{"formula": "cubic In4SnSe4", "sg": "Pa-3", "case": "K(i)", "xc": "r2SCAN, against HSE06's band edges", "deepest defect level measured from the nearest band edge [eV]": 0.22}